crystal & space group & system & method & result \\
\hline
tetragonal tin(II) oxide & - & substitutional sodium impurity at the tin site & HSE06 & net spin moment (charge -1) 0 μB \\
RbCl(100)/Rb2CaH4(001) interface & - & - & r2SCAN+rVV10 with HSE06 band edges & valence offset (film less substrate) -1.63 eV; conduction offset (film less substrate) 0.239 eV \\
monoclinic CsRbGeS3 & #12 & - & r2SCAN+rVV10 & calculated least direct gap 2.75 eV \\
Cs3As & Fm-3m & - & PBEsol & lowest optical phonon at the zone centre (negative if imaginary) 46.16 cm⁻¹ \\